DyAgTe2 [P-421m, no. 113]
functional: r²SCAN+rVV10
volume: 29.0 Å³/atom

Ca2AuZn6 [P-3m1, no. 164]
functional: r2SCAN meta-GGA
volume: 18.4 Å³/atom

KPdSe [P21/c, no. 14]
functional: r2SCAN meta-GGA
volume: 27.4 Å³/atom

LaZr8 [I4/mmm, no. 139]
functional: r2SCAN meta-GGA
volume: 24.3 Å³/atom

Ag9Si2O8(NO3) [P1]
functional: r2SCAN meta-GGA
volume: 13.9 Å³/atom

KCaPrBr6 [P-31c]
functional: r²SCAN+rVV10
volume: 36.7 Å³/atom

SrPdAsO6 [P312, no. 149]
functional: r2SCAN meta-GGA
volume: 13.2 Å³/atom

Sc3As2S [P-3m1]
functional: MACE-MPA-0 (machine-learned potential)
volume: 19.7 Å³/atom

WMnPt6 [P4/mmm, no. 123]
functional: r2SCAN meta-GGA
volume: 15.2 Å³/atom

Cu2Cr3AsS8 [R-3m, no. 166]
functional: r2SCAN meta-GGA
volume: 17.4 Å³/atom

BaLuAuSe3 [Cmcm]
functional: r2SCAN meta-GGA
volume: 26.3 Å³/atom

Li2HgSnS3Te [Cm, no. 8]
functional: r2SCAN meta-GGA
volume: 25.2 Å³/atom

CaZn12 [I4/mmm]
functional: r2SCAN meta-GGA
volume: 15.3 Å³/atom

CaMgPt2Ga [I-4m2]
functional: r2SCAN meta-GGA
volume: 19.4 Å³/atom

ReBr2Cl2 [Fdd2, no. 43]
functional: r²SCAN+rVV10
volume: 25.3 Å³/atom

HfZrPdZn [P4mm, no. 99]
functional: r2SCAN meta-GGA
volume: 18.3 Å³/atom

Cu2CoSiO4 [Pmn21, no. 31]
functional: r²SCAN+U
volume: 11.1 Å³/atom

AgScS2 [P3m1, no. 156]
functional: r²SCAN-L
volume: 20.9 Å³/atom

La3Ag4Ga2 [C2/m, no. 12]
functional: r2SCAN meta-GGA
volume: 24.3 Å³/atom

B5N3PAs [Imm2, no. 44]
functional: r2SCAN meta-GGA
volume: 8.3 Å³/atom

MgZrAu [P63/mmc]
functional: r2SCAN meta-GGA
volume: 19.7 Å³/atom

Zr2CSi [Pmc21, no. 26]
functional: r²SCAN+D3(BJ)
volume: 14.5 Å³/atom

Sr2ZnNbO6 [R-3]
functional: r2SCAN meta-GGA
volume: 12.6 Å³/atom

HgCd3SeTe3 [P3m1, no. 156]
functional: PBEsol+D3(BJ)
volume: 31.4 Å³/atom